Computed values

Task: estimate the r²SCAN result for YPdSn (space group P-62m).
Answer: ħω_max 24 meV

Task: estimate the PBEsol + spin-orbit coupling result for SrPd₂SnSi (space group P4/nmm, no. 129).
Answer: ħω_max 40 meV

Q: What does r²SCAN give for ordered Ta₀.₅Nb₀.₅C (space group P4/mmm, no. 123)?
A: The ħω_max is 83 meV.

Q: What does r²SCAN give for NiCu3 (space group Pmmm)?
A: The ħω_max is 35 meV.

Task: estimate the PBEsol on HSE06 bands result for conduction electrons in ordered Ga₀.₁₂₅Al₀.₈₇₅N (space group Cm, no. 8).
Answer: ħω_max 112 meV

Task: estimate the r²SCAN result for full-Heusler Ru₂VGa.
Answer: ħω_max 40 meV

Q: What does r²SCAN give for HoAgPb (space group P63mc)?
A: The ħω_max is 19 meV.

Q: What does r²SCAN give for Sc₂CoAl₄Ge₂ (space group I4/mmm, no. 139)?
A: The ħω_max is 52 meV.

Q: What does PBEsol on HSE06 bands + spin-orbit coupling give for holes in Mg3CdTe4 (space group P-43m)?
A: The ħω_max is 35 meV.

Task: estimate the r²SCAN result for Y₂ScRuGa₃Ge₂ (space group Amm2, no. 38).
Answer: ħω_max 30 meV

Task: estimate the r²SCAN result for Ba3Ti2O6 (space group I4/mmm).
Answer: ħω_max 77 meV

Q: What does r²SCAN give for Ti₆Pd₇Al₁₆ (space group Fm3̄m, no. 225)?
A: The ħω_max is 51 meV.

Q: What does r²SCAN give for Zr4InSnC2 (space group P-6m2)?
A: The ħω_max is 71 meV.

Q: What does r²SCAN give for LaCu₄P₃ (space group P4/nmm, no. 129)?
A: The ħω_max is 46 meV.

Task: estimate the PBEsol on HSE06 bands result for valence-band holes in h-boron nitride.
Answer: ħω_max 203 meV